| Compound | System | Theory | Binding energy (positive if they attract) (H_i(+1) + O_i(0) → H_i–O_i(+1)) [eV] | Binding energy (positive if they attract) (H_i(+1) + O_i(-2) → H_i–O_i(-1)) [eV] | Binding energy (positive if they attract) (H_i(-1) + O_i(-2) → H_i–O_i(-3)) [eV] |
|---|---|---|---|---|---|
| baddeleyite-type HfO₂ | pair made of a hydrogen interstitial defect and an oxygen interstitial | PBE0 | 0.24 | 1.10 | -0.10 |